Computed values

| crystal | symmetry | theory | remark | result |
|---|---|---|---|---|
| NiPtFe$_{5}$Mn | Amm2, #38 | GGA-PBEsol | another spin order may be lower | net magnetic moment 17.48 μB per formula unit |
| PaMnLiSe$_{4}$ | Imma, #74 | r2SCAN+rVV10 | - | total spin moment per formula unit 0.00 μB |
| Sn$_{2}$GeO$_{6}$ | P4$_{2}$/mnm, #136 | r2SCAN+rVV10 | - | total magnetic moment 0.00 μB/formula unit |
| Cu3SbSe4 | Pmn21 | r2SCAN meta-GGA | - | total magnetic moment 0.00 μB/formula unit |
| CaFe5O7 | Cmcm | r2SCAN+U | - | M$_{tot}$ per f.u. 0.00 μ_B |
| Al$_{3}$Rb$_{6}$H$_{4}$F$_{11}$ | Pmmm, #47 | r2SCAN meta-GGA | - | magnetic moment per formula unit 0.00 μB |
| Nb$_{4}$Zr | I4/m, #87 | r2SCAN meta-GGA | - | magnetic moment 0.00 μB/formula unit |
| HgF·H2O | Cmmm | r2SCAN+D4 | - | net moment per formula unit 0.00 μB |
| PbB$_{2}$O$_{3}$F$_{2}$ | Iba2, #45 | GGA-PBEsol | - | total spin moment 0.00 μB per formula unit |
| 1T-CrTe$_{2}$ | - | GGA-PBEsol | - | magnetic moment per formula unit 2.41 μB |
| Sc$_{3}$SiSe$_{2}$ | C2/m, #12 | r2SCAN meta-GGA | - | total spin moment 0.00 μB/formula unit |
| CrIrAu2 | P4/mmm | PBEsol+SOC | another spin order may be lower | total spin moment per formula unit 3.22 μB |
| NiCo | Pmma, #51 | r2SCAN meta-GGA | - | total spin moment 2.6 μB per formula unit |
| Sc$_{2}$ZnS$_{4}$ thiospinel | - | HSEsol | - | net magnetic moment 0.00 μB per formula unit |
| spinel In$_{2}$FeS$_{4}$ | - | HSE06 hybrid DFT | other calculations of this phase find no net moment | total spin moment per formula unit 4.00 μB |
| PtMn | P4/mmm, #123 | PBE+rVV10L | - | total spin moment 0.00 μB per formula unit |